Simulation summary

LDA predicts that LaSiGeNbO8 (I-4m2) has a unit-cell volume of 285.0 Å³ and a number of formula units Z of 2.

SevenNet-l3i5 (machine-learned potential) predicts that ordered W0.5Mo0.5O3 (P4/mmm) has a unit cell volume (8 atoms) of 114.6 Å³ and a volume per atom of 14.33 Å³.

LDA gives LiInTe2 (P-3m1) a volume of the unit cell (4 atoms) of 101.8 Å³.

r²SCAN+rVV10 predicts that KHg2Br5 (P21/m) has a unit-cell volume (16 atoms) of 525.0 Å³ and a volume per atom of 32.81 Å³.

HSEsol gives AgBrCl (C2/m) a unit cell volume (Z = 4) of 294.8 Å³.

MS-PBEl gives ordered PbS0.75Se0.25 (Pmmm) a volume of the unit cell of 221.1 Å³, a number of atoms in the cell of 8 and a volume per atom of 27.64 Å³.

PBE predicts that ordered HgTe0.5S0.5 (P4/mmm) has a volume of the conventional unit cell of 103.5 Å³ and a number of atoms in the cell of 4.

PBEsol gives FeNiTlS2 (I-4m2) (remark: not the ground state) a unit cell volume (Z = 2) of 173.5 Å³ and a volume per atom of 17.35 Å³.

r²SCAN+rVV10 gives Ge3O4F4 (Pm) a conventional cell volume (Z = 3) of 388.1 Å³.

HSE06 gives Ba12HgPt5O18 (P-1) a volume of the unit cell of 1283 Å³, a number of formula units Z of 2 and a volume per atom of 17.82 Å³.

r²SCAN gives In2AlAs2Sb (I-4m2) a unit-cell volume (Z = 2) of 341.5 Å³ and a volume per atom of 28.46 Å³.

r²SCAN+rVV10 predicts that LiSnCl3 (R3c) has a unit cell volume (hexagonal axes) of 728.4 Å³, a number of atoms in the cell of 30 and a volume per atom of 24.28 Å³.

revPBE+D3 predicts that GdScS3 (Pnma) has a volume of the conventional unit cell (20 atoms) of 409.8 Å³.

PET-OMat-S (machine-learned potential) predicts that Co2Fe7 (P-31m) has a cell volume V (9 atoms) of 95.96 Å³.

PBEsol gives SnSi (P63/mmc) a unit-cell volume of 214.6 Å³ and a number of formula units Z of 4.

PET-OMAD-S (machine-learned potential) gives GaN (P63/mmc) a unit cell volume of 38.55 Å³ and a number of formula units Z of 2.

PBEsol predicts that Ca2CuN2 (I4/mmm) has a volume of the conventional unit cell (Z = 2) of 149.7 Å³ and a volume per atom of 14.97 Å³.

r²SCAN+rVV10 gives SrPbTe2 (R-3m) a unit cell volume (hexagonal axes, 12 atoms) of 430.1 Å³.

PBE gives Mn3Ta2O8 (I41/a) a conventional cell volume (Z = 8) of 1278 Å³ and a volume per atom of 12.29 Å³.

PBEsol gives L12 ScAl3 (Pm-3m) a conventional cell volume (Z = 1) of 67.60 Å³.

r²SCAN predicts that Sc2Te (P63mc) has a unit cell volume of 158.6 Å³ and a number of formula units Z of 2.

PET-OMAD-S (machine-learned potential) predicts that NbTiSi2 (Cmmm) has a conventional cell volume (Z = 2) of 119.8 Å³ and a volume per atom of 14.97 Å³.

r²SCAN gives CuPt2O3 (P2/m) a cell volume V (12 atoms) of 146.5 Å³.

r²SCAN predicts that LiCuS (Pnma) has a volume of the conventional unit cell (Z = 4) of 207.8 Å³.